{"compound": "Ca3GaN3", "space_group": "P63/m", "method": "ensemble Monte Carlo (on r²SCAN's valleys corrected by HSE06)", "relative decrease in electron velocity between the peak-velocity field and twice that field [%]": 43, "maximum of the electron velocity–field curve [10⁷ cm/s]": 2.19, "field required for 90% of maximum electron velocity [kV/cm]": 120, "Monte Carlo electron mobility along the field [cm2/V·s]": 450, "electric field at peak electron drift velocity [kV/cm]": 170, "average carrier energy for electrons under a 300 kV/cm applied field [eV]": 0.612}